With DFT-r2SCAN, we obtain for Al1 Ga6 Zn1 [C2/m, #12] a smallest gallium–gallium separation d_min of 2.61 Å, a closest Zn–Ga contact distance of 2.66 Å and a closest Ga–Al contact distance of 2.67 Å.
Calculations on K3 Rb1 Te2 [P-4m2, #115] with r2SCAN+rVV10 yield a closest K–Te contact distance of 3.53 Å and a closest Rb–Te contact distance of 3.59 Å.
Calculations on Al3 Fe2 Pt1 [P4/mmm, #123] with DFT-r2SCAN yield a closest Fe–Al contact distance of 2.51 Å and a closest Pt–Al contact distance of 2.65 Å.
With DFT-r2SCAN, we obtain for Ga2 Li3 Pd4 [P-3m1, #164] a closest Li–Pd contact distance of 2.56 Å, a closest Pd–Ga contact distance of 2.57 Å and a smallest lithium–lithium separation d_min of 2.58 Å.
With DFT-r2SCAN, we obtain for Ga1 Hf5 Sn3 [P6_3/mcm, #193] a closest Hf–Ga contact distance of 2.71 Å, a smallest hafnium–hafnium separation d_min of 2.90 Å and a closest Hf–Sn contact distance of 2.96 Å.